Calculated properties

[r2SCAN meta-GGA] LaYSn (space group I4/mmm): reflectance (450 nm) = 40 %, reflectance (550 nm) = 44 %, reflectance (633 nm) = 51 %, reflectance (650 nm) = 51 %
[DFT (PBEsol)] KSc2NbO6 (space group R3): elastic constant C33 = 206.4 GPa, elastic constant C44 = 49.53 GPa, Poisson's ratio (Hill average) = 0.307, longitudinal speed of sound in a polycrystal = 7.130 km/s, transverse speed of sound in a polycrystal = 3.764 km/s, elastic Debye temperature = 537.9 K
[r2SCAN meta-GGA] KRb2TlCl6 (space group R-3) (remark: doubtful): hole mass (harmonic mean over directions) = 2.506 m_e
[r²SCAN+rVV10] NiScGa2S5 (space group R3m): volume = 19.9 Å³/atom